Simulation summary

Y2O4 in C2/m, temperature: 300, mass of: O, mass: 64.0 by Boltzmann equation in r2SCAN, with O's mass set to 64 -> κ_l,avg (300 K, BTE, r2SCAN, mass of one element modified) 12.47 W/mK, largest principal value of the r2SCAN BTE lattice thermal conductivity tensor at 300 K with the mass of one element artificially altered 13.69 W/mK, r2SCAN BTE phonon thermal conductivity κ_ph in the direction of poorest heat conduction at 300 K, with one element assigned a different mass 11.68 W/mK, r2SCAN-BTE phonon thermal conductivity anisotropy factor (highest/lowest direction) at 300 K after changing the atomic mass of one element 1.17, isotopically pure average lattice thermal conductivity at 300 K (r2SCAN, BTE, one element's mass changed) 12.49 W/mK, mean phonon Γ/ω at 300 K (r2SCAN BTE, atomic mass of one species altered) 1.02 %